First-principles data

Within r2SCAN with spin–orbit coupling, negative charge carriers (e⁻) in dmitryivanovite (CaAl₂O₄) is found to have a Seebeck coefficient at 900 K (doping 1e+18 per cm³) of -530 μV/K, a Seebeck coefficient at 900 K (doping 1e+19 per cm³) of -334 μV/K and a Seebeck coefficient at 900 K (doping 1e+20 per cm³) of -154 μV/K.
Negative charge carriers (e⁻) in intermetallic TiFeCoGa [F4̄3m, cubic] was studied in r2SCAN with spin–orbit coupling (remark: The undoped crystal's own electrons and holes change the coefficient by 10 μV/K or more up to 10²⁰ per cm³ at 300 K, up to 10²¹ at 600 K and up to 10²¹ at 900 K, and the second set's often at heavier doping and lower temperature too. Those values, of which some even have their sign reversed, hang on the gap, and on giving electrons and holes the same relaxation time. HSE06 gives these bands a gap of 1.01 eV), where its Seebeck coefficient at 900 K (doping 1e+18 per cm³) equals 25 μV/K, its Seebeck coefficient at 900 K (doping 1e+19 per cm³) equals 22 μV/K, its Seebeck coefficient at 900 K (doping 1e+20 per cm³) equals -6 μV/K and its Seebeck coefficient at 900 K (doping 1e+21 per cm³) equals -161 μV/K.